PBEsol+DMFT at 600 K gives cobalt metaborate (CoB2O4) in P1, triclinic a magnetic-ion character at the poorer band edge in DMFT, set to 0 if gapless or if a wide band determines the gap of 52 %.
PBEsol+DMFT at 600 K with a fixed double counting gives Cr2Al in P-3m1 (double counting: fixed, kelvin: 600) a magnetic-ion character at the poorer band edge in DMFT, set to 0 if gapless or if a wide band determines the gap of 0.00 %.
r2SCAN+DMFT at 600 K with a fixed double counting predicts that TiNb3Te6 in P6322, hexagonal (double counting: fixed, bands: r2scan, kelvin: 600) has a magnetic-ion character at the poorer band edge in DMFT, set to 0 if gapless or if a wide band determines the gap of 0.00 %.
r2SCAN+DMFT at 600 K with a fixed double counting predicts that FeIr3 in Pm-3m (double counting: fixed, kelvin: 600) has a magnetic-ion character at the poorer band edge in DMFT, set to 0 if gapless or if a wide band determines the gap of 0.00 %.
r2SCAN+DMFT at 600 K predicts that BaNi3V2O8(OH)2 in R-3m, rhombohedral has a magnetic-ion character at the poorer band edge in DMFT, set to 0 if gapless or if a wide band determines the gap of 0.00 %.
r2SCAN+DMFT at 600 K with J = 0.53 eV and a fixed double counting gives AlB2-type chromium diboride (j: 0.53, double counting: fixed, bands: r2scan, kelvin: 600) a magnetic-ion character at the poorer band edge in DMFT, set to 0 if gapless or if a wide band determines the gap of 0.00 %.
PBEsol+DMFT at 600 K with a fixed double counting gives TaCo2B in P21/c a magnetic-ion character at the poorer band edge in DMFT, set to 0 if gapless or if a wide band determines the gap of 0.00 %.
r2SCAN+DMFT at 600 K with a fixed double counting predicts that MnCo4Pb6 in Cm (double counting: fixed, kelvin: 600) has a magnetic-ion character at the poorer band edge in DMFT, set to 0 if gapless or if a wide band determines the gap of 0.00 %.
PBEsol+DMFT at 600 K with a fixed double counting gives LiFe3PdAl5 in R3m, rhombohedral (double counting: fixed, kelvin: 600) a magnetic-ion character at the poorer band edge in DMFT, set to 0 if gapless or if a wide band determines the gap of 0.00 %.
r2SCAN+DMFT at 600 K with a fixed double counting predicts that Fe3CoAl4 in P4/mmm, tetragonal has a magnetic-ion character at the poorer band edge in DMFT, set to 0 if gapless or if a wide band determines the gap of 0.00 % and a site-averaged persistent magnetic moment μ_Fe in DMFT of 1.07 Bohr magnetons.
PBEsol+DMFT at 600 K with a fixed double counting gives Co2Ni6Cu3 in R-3m, rhombohedral a magnetic-ion character at the poorer band edge in DMFT, set to 0 if gapless or if a wide band determines the gap of 0.00 % and a site-averaged persistent magnetic moment μ_Co in DMFT of 1.01 Bohr magnetons.
r2SCAN+DMFT at 600 K predicts that ZrTaN3 in Ibca, orthorhombic (double counting: following, bands: r2scan, kelvin: 600) has a magnetic-ion character at the poorer band edge in DMFT, set to 0 if gapless or if a wide band determines the gap of 0.00 %.
PBEsol+DMFT at 600 K with a fixed double counting predicts that Mg3HfNi8 in R3m has a magnetic-ion character at the poorer band edge in DMFT, set to 0 if gapless or if a wide band determines the gap of 0.00 %.